Hf3Sn2S8 [C2/m], (100) surface, ending in Sn over 4 S, from the bulk band edges by HSE -> surface ionization energy 4.85 eV
UNa2TeO7 [Ama2], (110) facet, O-terminated, with O and O beneath, from the bulk band edges by r²SCAN -> surface ionization energy 6.97 eV
Ca5Ge3O11 [P-1], (001) facet, terminated by 2 O, with Ca, half a plane of Ca and Ge beneath, from the bulk band edges by HSE -> surface ionization energy 6.16 eV
cubic perovskite HgCsF3 [Pm-3m], (100) facet, terminated by half a plane of CsF, with HgF2 beneath, from the bulk band edges by HSE -> surface ionization energy 6.26 eV
Cu2BeSnSe4 [I-4], (103) surface, ending in Sn over Se, from the bulk band edges by r²SCAN -> surface ionization energy 4.97 eV
LiZn(SO4)F [Pnma], (101) surface, ending in O (out of S2O2) over SF (out of SOF) and O, from the bulk band edges by HSE -> surface ionization energy 9.69 eV
parakeldyshite (Na2ZrSi2O7) [P-1], (011) surface, ending in Na over O, from the bulk band edges by HSE -> surface ionization energy 7.21 eV
Sb2SeTe2 [P-1], sheet, 2 layers by HSE06+D3 -> surface ionization energy 5.12 eV
SrSiN2 [Cmce], (010) facet by r²SCAN -> surface ionization energy 1.92 eV
ordered Cd0.5Zn0.5Te [I-42d], (102) facet, Te-terminated, with Cd2Zn2Te2 beneath, from the bulk band edges by HSE -> surface ionization energy 5.69 eV
double perovskite ReLa2LiO6, (010) facet, O-terminated, with O beneath, from the bulk band edges by r²SCAN -> surface ionization energy 3.97 eV
MnBaTeO6 [P-31c], (10-12) facet by r²SCAN -> surface ionization energy 5.56 eV
Pt2SnSe6 [C2/m], (20-1) surface, ending in Se over 2 Se, from the bulk band edges by r²SCAN+rVV10 -> surface ionization energy 5.46 eV
NbZrNO3 [P21], (100) facet, t_film = 14.9 Å by OFR2 -> surface ionization energy 6.73 eV
Nb3KO8 [Cmcm], (100) facet, Nb3KO8-terminated, with Nb3KO8 beneath, from the bulk band edges by r²SCAN -> surface ionization energy 6.84 eV
P2S7 [P21/c], (100) surface, ending in S over S, P, S, S and S, from the bulk band edges by HSE -> surface ionization energy 6.92 eV
Ta2Ca4O9 [P21/c], (10-2) facet, CaO-terminated, with Ca2O beneath, from the bulk band edges by HSE -> surface ionization energy 5.97 eV
Ru2Mg4LiH13 [P63/mmc], (0001) facet, MgH3-terminated, with Ru beneath, from the bulk band edges by HSE -> surface ionization energy 6.31 eV
SmSF [P4/nmm], (001) facet, S-terminated, with Sm beneath, from the bulk band edges by HSE (remark: 4f levels left out) -> surface ionization energy 7.11 eV
TaFeBa4O8 [Cmmm], (010) facet, Ba2O2-terminated, with FeTaO4 beneath, from the bulk band edges by HSE -> surface ionization energy 3.80 eV
GaMg2SbN4 [Pmn21], (010) facet by r²SCAN+rVV10 -> surface ionization energy 4.95 eV
NbCoO4 [C2/m], (001) facet, terminated by 2 O, with Co beneath, from the bulk band edges by HSE -> surface ionization energy 8.06 eV
ordered Ge0.4375Si0.5625 [P1], (1-20) facet, Ge3Si5-terminated, with Ge4Si4 beneath, from the bulk band edges by HSE -> surface ionization energy 5.18 eV
CaBa2F6 [Immm], (010) facet, t_film = 5.9 Å by r²SCAN -> surface ionization energy 8.24 eV